Computed values

Sn2NbCl8 (C2/m) | r2SCAN+rVV10 | calculated E<sub>g</sub>^dir: 0.51 eV | calculated band-gap energy (incl. SOC): 0.50 eV
Na6(PO4)2·H2O (C2/c), (110) surface, ending in half a plane of O over half a plane of O and H, from the bulk band edges | DFT-HSE06 | surface electron affinity (EA): 0.87 eV
silicon ditelluride (Ibam, no. 72), biaxially strained by -0.75% in the (001) plane | r2SCAN+D3(BJ) | lowest ω<sub>opt</sub>(Γ) (< 0 if imaginary): 46.57 1/cm
AgAuPt<sub>2</sub> (R3m, no. 160) | DFT-r2SCAN | compression modulus: 192 GPa